Computed values

Compound, Symmetry, Functional, Result
CaCu2SnS4 (calcium copper tin sulfide), I-42m, r2SCAN shifted to the HSE06 gap, refractive index at long wavelengths 2.53; electronic permittivity 6.40; refractive index at 589 nm 2.89; birefringence at long wavelengths 0.026; birefringence at 589 nm 0.023; onset of direct absorption at 1 per μm 1.91 eV
C5H5AgN2O4, C2/c, r2SCAN+rVV10 shifted to the HSE06 gap, refractive index at long wavelengths 1.79; electronic permittivity 3.19; refractive index at 589 nm 1.83; birefringence at long wavelengths 0.343; birefringence at 589 nm 0.381; Abbe number 27
Hf2FePtSb2 (hafnium iron platinum antimonide), I-42d, r2SCAN shifted to the HSE06 gap, refractive index at long wavelengths 3.97; electronic permittivity 15.8; refractive index at 589 nm 5.34; birefringence at long wavelengths 0.043; birefringence at 589 nm 0.064; onset of direct absorption at 1 per μm 2.08 eV
C6H4Br2O, P21/c, r2SCAN+rVV10 shifted to the HSE06 gap, refractive index at long wavelengths 1.85; electronic permittivity 3.41; refractive index at 589 nm 1.90; birefringence at long wavelengths 0.225; birefringence at 589 nm 0.250; Abbe number 24
CsFeF3, C2/c, r2SCAN+U shifted to the HSE06 gap, refractive index at long wavelengths 1.59; electronic permittivity 2.51; refractive index at 589 nm 1.60; birefringence at long wavelengths 0.005; birefringence at 589 nm 0.005; Abbe number 67
C4H6O4, P21/c, r2SCAN+rVV10 shifted to the HSE06 gap, refractive index at long wavelengths 1.60; electronic permittivity 2.56; refractive index at 589 nm 1.61; birefringence at long wavelengths 0.115; birefringence at 589 nm 0.121; Abbe number 67
Ge(NH3)2F4, P21/c, r2SCAN+rVV10 shifted to the HSE06 gap, refractive index at long wavelengths 1.45; electronic permittivity 2.11; refractive index at 589 nm 1.46; birefringence at long wavelengths 0.015; birefringence at 589 nm 0.014; Abbe number 95
Ba2NpO5 (barium neptunium oxide), C2/c, r2SCAN shifted to the HSE06 gap, refractive index at long wavelengths 1.93; electronic permittivity 3.74; refractive index at 589 nm 1.97; birefringence at long wavelengths 0.081; birefringence at 589 nm 0.080; Abbe number 36
Pb2UF8, I4/mmm, r2SCAN+U shifted to the HSE06 gap, refractive index at long wavelengths 1.63; electronic permittivity 2.67; refractive index at 589 nm 1.65; birefringence at long wavelengths 0.009; birefringence at 589 nm 0.010; Abbe number 48
BaScNpO6 (barium scandium neptunium oxide), P-31c, r2SCAN shifted to the HSE06 gap, refractive index at long wavelengths 2.00; electronic permittivity 3.99; refractive index at 589 nm 2.06; birefringence at long wavelengths 0.125; birefringence at 589 nm 0.142; Abbe number 19
PbHg2CdF8 (lead mercury cadmium fluoride), I-4m2, r2SCAN shifted to the HSE06 gap, refractive index at long wavelengths 1.78; electronic permittivity 3.18; refractive index at 589 nm 1.83; birefringence at long wavelengths 0.004; birefringence at 589 nm 0.005; Abbe number 23
AgBi2VO6 (silver bismuth vanadium oxide), R3, r2SCAN shifted to the HSE06 gap, refractive index at long wavelengths 2.56; electronic permittivity 6.56; refractive index at 589 nm 2.81; birefringence at long wavelengths 0.291; birefringence at 589 nm 0.449; Abbe number 5.4
C21H17AsO, P21, r2SCAN+rVV10 shifted to the HSE06 gap, refractive index at long wavelengths 1.92; electronic permittivity 3.70; refractive index at 589 nm 2.04; birefringence at long wavelengths 0.409; birefringence at 589 nm 0.592; Abbe number 7.9
Ac2NHTe, I-4m2, r2SCAN shifted to the HSE06 gap+SOC, refractive index at long wavelengths 2.64; electronic permittivity 6.98; refractive index at 589 nm 2.86; birefringence at long wavelengths 0.034; birefringence at 589 nm 0.011; onset of direct absorption at 1 per μm 1.98 eV
LiScNiSi (lithium scandium nickel silicide), F-43m, r2SCAN shifted to the HSE06 gap, refractive index at long wavelengths 4.23; electronic permittivity 17.9; refractive index at 589 nm 4.66; onset of direct absorption at 1 per μm 1.35 eV; calculated onset above band gap 0.40 eV; onset of direct absorption at 10 per μm 1.40 eV
BaLaGa3O7 (barium lanthanum gallium oxide), Cmm2, r2SCAN shifted to the HSE06 gap, refractive index at long wavelengths 1.81; electronic permittivity 3.29; refractive index at 589 nm 1.84; birefringence at long wavelengths 0.032; birefringence at 589 nm 0.033; Abbe number 43
CuPuCl4, C2/c, r2SCAN+rVV10 shifted to the HSE06 gap, refractive index at long wavelengths 1.84; electronic permittivity 3.40; refractive index at 589 nm 1.89; birefringence at long wavelengths 0.111; birefringence at 589 nm 0.126; Abbe number 20
MgZn4(Se2O4)(Se2O5)2(SeO3)2, P1, r2SCAN shifted to the HSE06 gap, refractive index at long wavelengths 1.98; electronic permittivity 3.93; refractive index at 589 nm 2.04; birefringence at long wavelengths 0.071; birefringence at 589 nm 0.080; Abbe number 23
C7H5N, C2/c, r2SCAN+rVV10 shifted to the HSE06 gap, refractive index at long wavelengths 1.85; electronic permittivity 3.42; refractive index at 589 nm 1.91; birefringence at long wavelengths 0.650; birefringence at 589 nm 0.743; Abbe number 17
BiInO3 (bismuth indium oxide), R3c, r2SCAN shifted to the HSE06 gap, refractive index at long wavelengths 2.25; electronic permittivity 5.06; refractive index at 589 nm 2.34; birefringence at long wavelengths 0.051; birefringence at 589 nm 0.066; Abbe number 20
CsGaVF6 (cesium gallium vanadium fluoride), P312, r2SCAN+U shifted to the HSE06 gap, refractive index at long wavelengths 1.44; electronic permittivity 2.07; refractive index at 589 nm 1.45; birefringence at long wavelengths 0.004; birefringence at 589 nm 0.004; Abbe number 68
FrCoTaO2F4, C2, r2SCAN+U shifted to the HSE06 gap, refractive index at long wavelengths 1.70; electronic permittivity 2.88; refractive index at 589 nm 1.72; birefringence at long wavelengths 0.096; birefringence at 589 nm 0.109; Abbe number 42
Tl3Ca2HgF9 (thallium calcium mercury fluoride), P-3m1, r2SCAN shifted to the HSE06 gap, refractive index at long wavelengths 1.71; electronic permittivity 2.92; refractive index at 589 nm 1.74; birefringence at long wavelengths 0.003; birefringence at 589 nm 0.003; Abbe number 37
FeAl4O7, Cmcm, r2SCAN+U shifted to the HSE06 gap, refractive index at long wavelengths 1.68; electronic permittivity 2.82; refractive index at 589 nm 1.70; birefringence at long wavelengths 0.013; birefringence at 589 nm 0.015; Abbe number 48
Ra2EuNbO6 (radium europium niobium oxide), Fm-3m, r2SCAN shifted to the HSE06 gap, refractive index at long wavelengths 1.99; electronic permittivity 3.95; refractive index at 589 nm 2.02; Abbe number 37; onset of direct absorption at 1 per μm 3.64 eV; calculated onset above band gap 0.04 eV
BaY4Si5O17, P21/m, r2SCAN shifted to the HSE06 gap, refractive index at long wavelengths 1.71; electronic permittivity 2.92; refractive index at 589 nm 1.73; birefringence at long wavelengths 0.027; birefringence at 589 nm 0.028; Abbe number 64
K3Sc2InO6 (potassium scandium indium oxide), C2/m, r2SCAN shifted to the HSE06 gap, refractive index at long wavelengths 1.86; electronic permittivity 3.47; refractive index at 589 nm 1.90; birefringence at long wavelengths 0.084; birefringence at 589 nm 0.093; Abbe number 37
Bi3O2(AsO4)2, P-1, r2SCAN shifted to the HSE06 gap, refractive index at long wavelengths 2.58; electronic permittivity 6.67; refractive index at 589 nm 1.93; birefringence at long wavelengths 0.462; birefringence at 589 nm 0.476; onset of direct absorption at 1 per μm 1.00 eV
Rb2PtCl2F4, I4/mmm, r2SCAN shifted to the HSE06 gap, refractive index at long wavelengths 1.71; electronic permittivity 2.93; refractive index at 589 nm 1.75; birefringence at long wavelengths 0.220; birefringence at 589 nm 0.257; Abbe number 28
SrCeAgSe3 (strontium cerium silver selenide), Cmcm, r2SCAN+rVV10 shifted to the HSE06 gap, refractive index at long wavelengths 2.38; electronic permittivity 5.66; refractive index at 589 nm 2.49; birefringence at long wavelengths 0.038; birefringence at 589 nm 0.043; onset of direct absorption at 1 per μm 3.54 eV
RbNa2TlI4 (rubidium sodium thallium iodide), P2/m, r2SCAN+rVV10 shifted to the HSE06 gap, refractive index at long wavelengths 1.96; electronic permittivity 3.82; refractive index at 589 nm 2.03; birefringence at long wavelengths 0.048; birefringence at 589 nm 0.059; Abbe number 17
Li2CdSnS4 (lithium cadmium tin sulfide), Pmn21, r2SCAN shifted to the HSE06 gap, refractive index at long wavelengths 2.17; electronic permittivity 4.69; refractive index at 589 nm 2.27; birefringence at long wavelengths 0.012; birefringence at 589 nm 0.015; Abbe number 14